First-principles data

formula; symmetry; functional; remark; result
Yb2Pt3; R-3m; DFT-r2SCAN; -; "unit-cell volume (hexagonal axes) 306.0 Å³; number of formula units Z 3"
Zr2InAl; Cmmm; DFT-r2SCAN; -; "cell volume V 165.2 Å³; number of formula units Z 2"
LiCaNdF6; P3; DFT-r2SCAN; -; "conventional cell volume 108.0 Å³; number of atoms in the cell 9"
La4PdAu; P4/mcc; DFT-r2SCAN; -; "volume of the conventional unit cell (12 atoms) 363.2 Å³; volume per atom 30.27 Å³"
Ge4Si3C; Pm; GFN1-xTB (tight binding); doubtful: it relaxed to a cell whose proportions differ from the given one's by over 8%; "unit cell volume 163.9 Å³; number of formula units Z 1"
ZnGa4Sb4Te; R3m; DFT-r2SCAN; -; "cell volume (hexagonal axes, 30 atoms) 865.2 Å³; volume per atom 28.84 Å³"
Ni3Pt7; R-3m; DFT-r2SCAN; -; volume of the conventional unit cell (hexagonal axes, Z = 6) 850.8 Å³
Sn7Ge2Si7; P3m1; GFN1-xTB (tight binding); -; "conventional cell volume 430.1 Å³; number of atoms in the cell 16"
Pt2Ag5; C2/m; DFT-PBEsol; -; unit cell volume (Z = 2) 224.7 Å³
MoAg; Pm-3m; DFT-PBE; -; "unit cell volume 33.31 Å³; number of atoms in the cell 2"
Tl4O4ClFI2; Fmm2; r²SCAN+D3(BJ); -; unit cell volume (48 atoms) 1089 Å³
NiFe; Pmm2; EAM (force field); -; "unit-cell volume 67.77 Å³; number of atoms in the cell 6; volume per atom 11.29 Å³"
Mg2PtGaO6; R3; r²SCAN+D3(BJ)-ATM; -; "unit-cell volume (hexagonal axes) 304.0 Å³; number of atoms in the cell 30"
Fe2Rh; P4/mmm; DFT-r2SCAN; -; "cell volume V 77.04 Å³; number of formula units Z 2"
CsTaF6; R-3; DFT-r2SCAN; -; cell volume (hexagonal axes, 24 atoms) 435.8 Å³
LaRhAl4Si2; P4/mmm; DFT (LDA); -; "cell volume 139.8 Å³; number of atoms in the cell 8"
purpurite (manganese(III) orthophosphate); -; r²SCAN+U; -; cell volume V (Z = 4) 264.5 Å³
indium monobromide; Cmcm; PBE+D3; -; cell volume V (8 atoms) 252.4 Å³
Cd3S2Te; Cmc21; Stillinger-Weber (force field); -; "cell volume V 661.8 Å³; number of formula units Z 4"
Ga2Al2Te5Se; Cm; PET-OMat-S+D3(BJ) (machine-learned potential); -; "unit cell volume 549.8 Å³; number of formula units Z 2"
rock-salt SnAs; Fm-3m; DFT-r2SCAN; -; "unit cell volume (8 atoms) 189.7 Å³; volume per atom 23.71 Å³"
Y6MgSi2S14; P3; DFT-r2SCAN; -; cell volume (Z = 1) 478.9 Å³
ilmenite-type ZnSiO3; R-3; MACE-MPA-0 (machine-learned potential); -; unit-cell volume (hexagonal axes, 30 atoms) 279.9 Å³
anti-CdI2-type ditantalum carbide; -; r²SCAN+SOC; -; volume of the unit cell (Z = 1) 41.35 Å³
zinc carbodiimide; I-4m2; B3LYP; -; "cell volume V (Z = 2) 109.0 Å³; volume per atom 13.63 Å³"
molybdic anhydride; P6/mmm; DFT-PBE; -; "volume of the conventional unit cell 182.5 Å³; number of formula units Z 3"
V5Te2; I4/mmm; vdW-DF3-opt1; -; "cell volume V (14 atoms) 240.5 Å³; volume per atom 17.18 Å³"
Al3Ge; P63/mmc; TPSS; -; "unit cell volume 134.9 Å³; number of formula units Z 2"
hexagonal PtPb; -; AM05; -; "unit cell volume 87.56 Å³; number of formula units Z 2; volume per atom 21.89 Å³"
GeSiO4; Cmmm; PET-OMat-S (machine-learned potential); -; "volume of the unit cell 106.4 Å³; number of atoms in the cell 12"
MoSiC2; P-4m2; DFT-r2SCAN; -; cell volume (Z = 1) 46.96 Å³
Y4Ag4TeSe7; P3m1; DFT-PBEsol; -; "conventional cell volume 376.1 Å³; number of atoms in the cell 16; volume per atom 23.50 Å³"